Calculated properties

Compound & Space group & Theory & Volume of the unit cell (Z = 2) [Å³] \\
\hline
AgLaSb & #194 & DFT (r2SCAN) & 161.3 \\